DFT results

We ran r²SCAN on Al₂CS [I-42d, no. 122] and found that its F_vib(50 K) is 75 meV atom⁻¹, its F_vib(100 K) is 74 meV atom⁻¹, its F_vib(200 K) is 68 meV atom⁻¹, its F_vib(298 K) is 55 meV atom⁻¹, its F_vib(600 K) is -19 meV atom⁻¹ and its F_vib(1000 K) is -171 meV atom⁻¹.
We ran LDA on SrSn₃Se₄ [Pm-3m, no. 221] and found that its average volume per atom is 26.6 Å3/atom.
When NiPS₃ [R-3, no. 148] is calculated with r2SCAN+rVV10, the net magnetization is 0.00 μ_B/atom.
We ran r2SCAN+rVV10 on orthorhombic YGe₃ (010) deposited on cubic Ni (100) and found that its shortest nearest-neighbor distance across the interface is 2.32 Å.